First-principles data

With r²SCAN, we obtain for MgRh₆SiSb₃ in P6̄m2, #187 a unit-cell volume of 183.9 Å³ and a number of atoms in the cell of 11. Calculations on ordered Mg₂PdGa₀.₅Al₀.₅ in P6̄, #174 with r²SCAN yield a unit-cell volume (24 atoms) of 429.4 Å³. With PET-MAD-S 1.6 (machine-learned potential), we obtain for Y₃AuAl₃Ge₂ in P6̄2m, #189 a unit-cell volume of 182.2 Å³ and a number of atoms in the cell of 9. Calculations on HfIr₂Zn in P4/mmm, #123 with DFT-LDA yield a unit-cell volume of 59.24 Å³ and a number of atoms in the cell of 4. With r2SCAN+D3(BJ), we obtain for InGa3Te2Se2 in P1 a unit-cell volume (8 atoms) of 229.9 Å³ and a volume per atom of 28.74 Å³. With r²SCAN, we obtain for MnCoNiGe in F4̄3m, #216 a unit-cell volume (16 atoms) of 193.3 Å³. With GAM, we obtain for Ba₄Ge₂SeS₇ in P1, #1 a unit-cell volume of 421.2 Å³ and a number of formula units Z of 1. With r2SCAN+rVV10, we obtain for MgZnTeSe in R3m, #160 a unit-cell volume (hexagonal axes) of 327.6 Å³, a number of formula units Z of 3 and a volume per atom of 27.30 Å³. With MACE-MPA-0 (machine-learned potential), we obtain for AgAlO2 in P63/mmc a unit-cell volume of 92.15 Å³ and a number of formula units Z of 2. Calculations on In₂Ta₃S₆ in R32, #155 with r²SCAN yield a unit-cell volume (hexagonal axes, 33 atoms) of 740.9 Å³. Calculations on SnGeTe2 in R-3m with GGA-PBEsol yield a unit-cell volume (hexagonal axes) of 338.1 Å³ and a number of formula units Z of 3. Calculations on YCuAlP in P4/nmm, #129 with r2SCAN+rVV10 yield a unit-cell volume of 1446 Å³ and a number of atoms in the cell of 80. With HSE, we obtain for LiLaS2 in R-3m a unit-cell volume (hexagonal axes) of 275.7 Å³ and a number of formula units Z of 3. Calculations on La3Ni4Ge4 in Immm with r²SCAN yield a unit-cell volume (22 atoms) of 425.3 Å³ and a volume per atom of 19.33 Å³. With r²SCAN, we obtain for Mg₂HgSnSe₄ in Pmm2, #25 a unit-cell volume (Z = 1) of 185.2 Å³. Calculations on rock salt indium monophosphide with r²SCAN yield a unit-cell volume (8 atoms) of 166.1 Å³. With MACE-MPA-0 (machine-learned potential), we obtain for MgAg2SiS4 in I-4 a unit-cell volume of 355.0 Å³, a number of atoms in the cell of 16 and a volume per atom of 22.19 Å³. Calculations on Nb₂IrAl₃ in P6₃/mmc, #194 with r²SCAN yield a unit-cell volume (12 atoms) of 185.4 Å³. With GFN1-xTB (tight binding), we obtain for ordered In₀.₅Ga₀.₂₅Al₀.₂₅As in P3m1, #156 a unit-cell volume (8 atoms) of 196.8 Å³. Calculations on LaPd₆Te₂ in I4mm, #107 with GGA-PBEsol yield a unit-cell volume of 353.7 Å³ and a number of atoms in the cell of 18. Calculations on In₅GaS₆ in P2₁/m, #11 with r²SCAN yield a unit-cell volume (Z = 2) of 602.2 Å³. Calculations on HfSn₃O₈ in P3m1, #156 with GGA-PBE yield a unit-cell volume (Z = 1) of 356.0 Å³. Calculations on Y₇ScO₁₂ in C2/c, #15 with HSE yield a unit-cell volume of 1156 Å³, a number of atoms in the cell of 80 and a volume per atom of 14.45 Å³. Calculations on Pd2In3Pb in Fmm2 with DFT-LDA yield a unit-cell volume (Z = 4) of 482.0 Å³.